Simulation summary

r2SCAN+U run on cerium aluminum vanadium oxide Ce2AlVO6 (No. 14) finished: local magnetic moment on Ce = 0.95 μB, local magnetic moment on V = 1.50 μB
r2SCAN+U run on calcium iron oxide Ca3Fe2O7 (No. 36) finished: local magnetic moment on Fe = 3.45 μB
DFT-r2SCAN run on intermetallic SrLa12Co6 (No. 204) finished: local magnetic moment on Sr = 0.06 μB
DFT-r2SCAN run on CoIr3 (I4/mmm) finished: local magnetic moment on Co = 2.08 μB
r2SCAN+rVV10 run on rubidium lithium plutonium iodide RbLi2PuI6 (No. 146) finished: local magnetic moment on Pu = 4.93 μB
DFT-r2SCAN run on intermetallic CoPt2 (No. 71) finished: local magnetic moment on Co = 2.21 μB, local magnetic moment on Pt = 0.36 μB
r2SCAN+U run on plutonium zirconium fluoride PuZrF6 (No. 166) finished: local magnetic moment on Pu = 5.14 μB, local magnetic moment on Zr = 0.08 μB
DFT-r2SCAN run on intermetallic TiNi4Pt7 (No. 2) finished: local magnetic moment on Ti = -0.19 μB
DFT-r2SCAN run on intermetallic Zr11Fe4Zn9 (No. 65) finished: local magnetic moment on Fe = 1.68 μB
DFT-r2SCAN run on EuSbO2Cl (No. 63) finished: local magnetic moment on Eu = 6.76 μB
DFT-r2SCAN run on Pd6PtZn (P4/mmm) finished: local magnetic moment on Pt = 0.25 μB